DFT results

We ran HSE on C$_{18}$H$_{26}$N$_2$O$_{14}$S$_2$ [P$\bar{1}$] and found that its calculated direct band gap is 4.18 eV and its bandgap calculated with spin–orbit coupling (SOC) is 4.12 eV.
We ran r²SCAN on MnGa$_4$ [Im$\bar{3}$m] (calculated at 300 K) and found that its force from third-order IFCs as % of that from second-order IFCs at classical thermal displacements is 15, its four-phonon share of heat-carrying phonon scattering in per cent is 11 and its Wigner coherence term as a percentage of total κ$_L$ is 2.
When ICl2 [P1] is calculated with r2SCAN+rVV10, the calculated direct band gap is 2.00 eV and the bandgap calculated with spin–orbit coupling (SOC) is 1.75 eV.
We ran r²SCAN on La$_2$V$_2$C$_3$ [C2/m] and found that its a is 10.69 Å, its lattice parameter b is 3.660 Å, its unit-cell parameter c is 5.929 Å, its ρ$_{calc}$ is 6.166 g/cm3, its average nearest-neighbor distance is 2.168 Å and its β (conventional cell) is 105.2 °.
We ran r2SCAN+rVV10 on MgHSe [C2/m] and found that its cell volume per atom is 21.9 Å³ per atom.
We ran r2SCANh on Bi$_{17}$In$_6$AlO$_{36}$ [P1] (remark: with spin-orbit coupling) and found that its ΔE vs. competing phases is 87 meV per atom.
When Nb$_2$CS$_2$ [R$\bar{3}$m] is calculated with r2SCAN+rVV10, the E$_{exf}$ per unit area is 25.3 meV Å⁻², the per-atom exfoliation energy is 47 meV per atom, the Fermi-level DOS of the isolated layer is 0.29 per eV per atom, the work function of the layer is 5.79 eV and the layer thickness d (between outermost atomic centres) is 5.63 Å.
We ran r2SCAN+rVV10 on Yb$_3$P$_2$S$_8$ [P$\bar{3}$m1] and found that its occupation n_5d per Yb atom is 1.4, its occupation n_4f per Yb atom is 13.5, its centroid of the occupied Yb 4f PDOS (E$_F$ = 0) is -0.15 eV, its occupation n_3p per P atom is 2.8, its occupation n_3p per S atom is 4.5 and its centroid of the occupied S 3p PDOS (E$_F$ = 0) is -4.35 eV.